DFT results

r²SCAN gives PbNpF₆ (Fm3̄m, #225) an E(VB) − E(VB−1) in the spin channel of the valence-band maximum of 0.00 eV and a separation of the valence-band edges of the two spin channels of 1.71 eV.